Simulation summary

Within r²SCAN+rVV10, Mg4Te3S (space group Pmn21) is found to have a conventional cell volume of 484.6 Å³ and a number of formula units Z of 2.
Within LDA, LaYTaNbO8 (space group C2) is found to have a conventional cell volume of 297.2 Å³ and a number of atoms in the cell of 24.
Within PBEsol, tetragonal Ga2SbBi (space group I-42d) is found to have a conventional cell volume (16 atoms) of 481.1 Å³.
Within PBE, NaCa4Sb3 (space group I4/mcm) is found to have a conventional cell volume of 985.9 Å³ and a number of formula units Z of 4.
monoclinic AgTiNbO5 (space group C2/m) was studied in r2SCAN, where its conventional cell volume equals 435.2 Å³, its number of atoms in the cell equals 32 and its volume per atom equals 13.60 Å³.
hexagonal Hf3Ti2Ir3 (space group P63/mcm) was studied in r2SCAN, where its conventional cell volume (Z = 2) equals 279.4 Å³.
orthorhombic CuSi2P3 (space group Imm2) was studied in PET-OMAD-S (machine-learned potential), where its conventional cell volume (Z = 2) equals 212.2 Å³.
tetragonal SrPbTi2O6 (space group I-42m) was studied in MACE-MPA-0 (machine-learned potential), where its conventional cell volume (Z = 2) equals 248.3 Å³ and its volume per atom equals 12.41 Å³.
monoclinic HfZrTi2O8 (space group Pm) was studied in PET-OMat-S (machine-learned potential), where its conventional cell volume equals 227.6 Å³ and its number of formula units Z equals 1.
Within PBE, cubic TlPbBr3 (space group Pm-3m) is found to have a conventional cell volume (5 atoms) of 210.6 Å³ and a volume per atom of 42.13 Å³.
Within optB86b-vdW, tetragonal AuInSn (space group P42/mmc) is found to have a conventional cell volume (Z = 2) of 148.4 Å³.
zincblende GaN (space group F-43m) was studied in GFN1-xTB (tight binding), where its conventional cell volume equals 103.3 Å³, its number of formula units Z equals 4 and its volume per atom equals 12.91 Å³.